First-principles data

Calculations on NiMn3O7 (R-3) with PBE+U yield a conventional cell volume (hexagonal axes, Z = 6) of 747.1 Å³.

Calculations on LaNdOs2P2O2 (P4mm) with r2SCAN yield a volume of the conventional unit cell (Z = 1) of 137.4 Å³.